DFT results

With LDA+U, we obtain for Np4 O3 S1 (Pm-3m) (remark: doubtful) an average DOS within approximately ±0.4 eV of the Fermi level of 0.582 states/eV per atom, a near-EF spin polarization of 36.28 % and an alloy formation enthalpy from the Fm-3m parent compounds NpS and NpO of -32.74 meV per atom. Calculations on Ge1 Nb1 (121) (Immm) with r²SCAN yield a work function of 4.18 eV. Calculations on TiW5Sb2 (P-4m2) with MACE-MPA-0 (machine-learned potential) yield a bulk modulus K of 302 GPa. Calculations on Al1 Bi1 I1 S4 Sb1 (Cm) with rVV10 yield a computed band gap Eg of 1.21 eV.